Calculated properties

With Boltzmann equation in r2SCAN, we obtain for Cr₃Mg₂YS₈ [No. 166] a share of the lattice thermal conductivity that is tunnelling between modes at 300 K by the Boltzmann equation in r2SCAN of 2.50 % and a mean width of the phonons, as a share of their frequency, at 300 K by the Boltzmann equation in r2SCAN of 0.69 %.
Calculations on Zn₃LaSrNaO₆ [No. 19] with Boltzmann equation in r2SCAN yield a share of the lattice thermal conductivity that is tunnelling between modes at 300 K by the Boltzmann equation in r2SCAN of 27.64 %, a ratio of the best direction's lattice thermal conductivity to the worst's at 300 K by the Boltzmann equation in r2SCAN of 1.26, a lattice thermal conductivity in its worst direction at 300 K by the Boltzmann equation in r2SCAN of 1.99 W/(m K), a mean width of the phonons, as a share of their frequency, in r2SCAN at 300 K of 4.2 % and a mean lattice thermal conductivity in r2SCAN at 300 K of 2.28 W/(m K).
Calculations on ordered In₀.₅Ga₀.₅N [No. 26] with Boltzmann equation in r2SCAN yield a share of the lattice thermal conductivity that is tunnelling between modes at 300 K by the Boltzmann equation in r2SCAN of 0.00 %, a ratio of the best direction's lattice thermal conductivity to the worst's at 300 K by the Boltzmann equation in r2SCAN of 1.40, a lattice thermal conductivity in its worst direction at 300 K by the Boltzmann equation in r2SCAN of 62.54 W/(m K), a mean width of the phonons, as a share of their frequency, in r2SCAN at 300 K of 0.3 % and a mean lattice thermal conductivity in r2SCAN at 300 K of 73.38 W/(m K).
Calculations on InRbTe₂ [No. 140] with Boltzmann equation in r2SCAN+rVV10 yield a share of the lattice thermal conductivity that is tunnelling between modes at 300 K by the Boltzmann equation in r2SCAN of 5.00 %, a ratio of the best direction's lattice thermal conductivity to the worst's at 300 K by the Boltzmann equation in r2SCAN of 2.33, a lattice thermal conductivity in its worst direction at 300 K by the Boltzmann equation in r2SCAN of 1.01 W/(m K), a mean width of the phonons, as a share of their frequency, at 300 K by the Boltzmann equation in r2SCAN of 2.10 % and a mean lattice thermal conductivity at 300 K by the Boltzmann equation in r2SCAN of 1.45 W/(m K).
Calculations on chalcopyrite-type BeSiP₂ with Boltzmann equation in r2SCAN yield a share of the lattice thermal conductivity that is tunnelling between modes at 300 K by the Boltzmann equation in r2SCAN of 0.40 %, a ratio of the best direction's lattice thermal conductivity to the worst's at 300 K by the Boltzmann equation in r2SCAN of 1.06, a lattice thermal conductivity in its worst direction at 300 K by the Boltzmann equation in r2SCAN of 123.86 W/(m K), a mean width of the phonons, as a share of their frequency, at 300 K by the Boltzmann equation in r2SCAN of 0.24 %, a mean lattice thermal conductivity at 300 K by the Boltzmann equation in r2SCAN of 126.26 W/(m K) and a mean lattice thermal conductivity in r2SCAN at 300 K in grains of 20 nm of 11.7 W/(m K).
Calculations on Lu2O2(O2) [C2/m] with Boltzmann equation in r2SCAN yield a share of the lattice thermal conductivity that is tunnelling between modes at 300 K by the Boltzmann equation in r2SCAN of 0.75 %, a ratio of the lattice thermal conductivity in r2SCAN at 300 K in the best direction to that in the worst of 1.2, a lattice thermal conductivity in r2SCAN at 300 K in the worst direction of 18.12 W/(m K), a mean width of the phonons, as a share of their frequency, in r2SCAN at 300 K of 1.1 % and a mean lattice thermal conductivity at 300 K by the Boltzmann equation in r2SCAN of 20.81 W/(m K).
Calculations on Ca₃Si₂P₄ [No. 14] with Boltzmann equation in r2SCAN+rVV10 yield a share of the lattice thermal conductivity that is tunnelling between modes at 300 K by the Boltzmann equation in r2SCAN of 7.05 %, a ratio of the best direction's lattice thermal conductivity to the worst's at 300 K by the Boltzmann equation in r2SCAN of 1.27, a lattice thermal conductivity in its worst direction at 300 K by the Boltzmann equation in r2SCAN of 6.10 W/(m K), a mean width of the phonons, as a share of their frequency, at 300 K by the Boltzmann equation in r2SCAN of 0.77 % and a mean lattice thermal conductivity at 300 K by the Boltzmann equation in r2SCAN of 6.81 W/(m K).
With Boltzmann equation in r2SCAN, we obtain for ZnBaO₂ [No. 152] a share of the lattice thermal conductivity that is tunnelling between modes at 300 K by the Boltzmann equation in r2SCAN of 9.33 %, a ratio of the best direction's lattice thermal conductivity to the worst's at 300 K by the Boltzmann equation in r2SCAN of 1.15, a lattice thermal conductivity in its worst direction at 300 K by the Boltzmann equation in r2SCAN of 2.74 W/(m K), a mean width of the phonons, as a share of their frequency, at 300 K by the Boltzmann equation in r2SCAN of 3.16 % and a mean lattice thermal conductivity in r2SCAN at 300 K of 2.88 W/(m K).
With Boltzmann equation in r2SCAN, we obtain for NbMnCu₆Se₈ [No. 216] a share of the lattice thermal conductivity that is tunnelling between modes at 300 K by the Boltzmann equation in r2SCAN of 2.43 % and a mean width of the phonons, as a share of their frequency, in r2SCAN at 300 K of 2.5 %.